First-principles data

Task: estimate the PET-MAD, harmonic (on a structure that the potential relaxed and DFT didn't) result for RaBa2Cl6 (Immm).
Answer: upper-to-lower edge frequency ratio of the lowest phonon band gap (machine-learning potential, 1 if no gap) 1, MLIP zero-point energy E_ZPE 21.2 meV per atom, MLIP vibrational entropy S_vib at 298 K 385.2 J/(mol K) and lattice specific heat Cv at 298 K (harmonic phonons, ML potential) 217.8 J/(mol K)

Task: estimate the a learned potential, harmonic, on a structure that the potential relaxed and DFT didn't result for Al2CaO4 (P63).
Answer: upper-to-lower edge frequency ratio of the lowest phonon band gap (machine-learning potential, 1 if no gap) 1.04, MLIP zero-point energy E_ZPE 83.3 meV per atom and MLIP vibrational entropy S_vib at 298 K 111.3 J/(mol K)
As measured, Al2CaO4 (orthorhombic) has a standard entropy of 114 J/(mol K).

Task: estimate the PET-OMat, harmonic, on a structure that the potential relaxed and DFT didn't result for K4RbCl5 (Pmmn).
Answer: upper-to-lower edge frequency ratio of the lowest phonon band gap (machine-learning potential, 1 if no gap) 1, MLIP zero-point energy E_ZPE 18.8 meV per atom and MLIP vibrational entropy S_vib at 298 K 451 J/(mol K)

Task: estimate the a learned potential, harmonic, on a structure that the potential relaxed and DFT didn't result for BeLi2H4 (Pc).
Answer: upper-to-lower edge frequency ratio of the lowest phonon band gap (machine-learning potential, 1 if no gap) 1.07, MLIP zero-point energy E_ZPE 147.1 meV per atom and MLIP vibrational entropy S_vib at 298 K 72.1 J/(mol K)